Calculated properties

Calculations on BaPtGe (space group I4_1md) with GGA-PBE yield a unit cell volume of 317.8 Å³ and a number of formula units Z of 4.

Calculations on Hf3TiS8 (space group I-42m) with GGA-PBEsol yield a unit cell volume (24 atoms) of 470.3 Å³ and a volume per atom of 19.59 Å³.

With r²SCAN, we obtain for HfCrSn2 (space group Cmcm) a unit cell volume of 343.0 Å³, a number of atoms in the cell of 16 and a volume per atom of 21.44 Å³.

Calculations on Ta5MoN6 (space group Imm2) with r²SCAN yield a unit cell volume (Z = 2) of 270.5 Å³.

With r²SCAN, we obtain for RbMgSb (space group Cmcm) a unit cell volume of 419.0 Å³ and a number of formula units Z of 4.

Calculations on zincblende tantalum nitride (space group F-43m) with PW91 yield a unit cell volume of 108.2 Å³, a number of formula units Z of 4 and a volume per atom of 13.52 Å³.

With vdW-DF-C09, we obtain for Cs2FBr (space group P4/mbm) a unit cell volume (8 atoms) of 258.7 Å³.

With PET-OMat-S (machine-learned potential), we obtain for LiCuB2Si2 (space group P-3m1) a unit cell volume (6 atoms) of 75.34 Å³.

Calculations on ScSi2NbO8 (space group I-4) with r2SCAN+rVV10 yield a unit cell volume of 224.3 Å³ and a number of atoms in the cell of 24.

Calculations on In2Ga3NAs4 (space group R3m) with GGA-PBEsol yield a unit cell volume (hexagonal axes, 30 atoms) of 674.8 Å³ and a volume per atom of 22.49 Å³.

With MACE-MPA-0 (machine-learned potential), we obtain for lutetium sulfide (Lu2S3) (space group Fddd) a unit cell volume (Z = 16) of 1930 Å³.

With r²SCAN, we obtain for MnAsSe (space group P2_1/c) a unit cell volume (Z = 4) of 251.5 Å³.